Calculations on Zn2SiO4-III in Pnma ([001], [010] shear strain component = +4.5%) with rigid-ion Morse (force field) yield a lowest zone-center optical phonon frequency (negative if imaginary) of 68.60 1/cm. Calculations on a (001)-oriented surface of CoMnGe in Pnma (Mn termination above Ge) with r²SCAN yield a surface energy of 1.85 J m⁻². Calculations on ThCeLi2Te4 in P2/m with r2SCAN+rVV10 yield a main component Vzz of the EFG tensor at Th of -2.82 ×10²¹ V/m², an EFG asymmetry parameter η at the Th site of 0.08, a magnitude of CQ(Th) of 212 MHz and a highest-frequency Th NQR line of 63.6 MHz. With r²SCAN, we obtain for Mg3ZnO4 in Pm-3m (-4.5% uniaxial strain along [111]) a theoretical minimum direct band gap of 4.228 eV. With r2SCAN with HSE06 band edges, we obtain for PtSb on an AlGaN2(0001) substrate (remark: this method failed its lab check) a ΦBn of 1.60 eV and a ΦBp of 2.58 eV. With r²SCAN, we obtain for Ga2Mn5V in I4/mmm an unscreened intraband plasma energy of 3.52 eV, a smallest principal value of unscreened ħω_p of 2.96 eV, an energy of the lowest plasmon mode of 15.05 eV, a negative of the ratio of the real to the imaginary part of the permittivity at 633 nm of 0.03, an αs (opaque sample) of 45 % and a luminous transmittance of a 10 nm thick film of 25 %. Calculations on Sr5Ba3Si16 in Pm with GGA-PBEsol yield a CBM effective mass of 0.32 m₀. Calculations on RuNb2 in I4/mcm with r²SCAN yield a V/N of 17.2 Å3/atom.